Crystal & Symmetry & Theory & Result \\
\hline
A15 Cr$_{3}$Si & - & MACE-MPA-0 (machine-learned potential) & unit cell volume (Z = 2) 91.13 Å³; volume per atom 11.39 Å³ \\
intermetallic PtCu & P4/nmm, tetragonal & SG4 & unit cell volume (Z = 2) 52.82 Å³ \\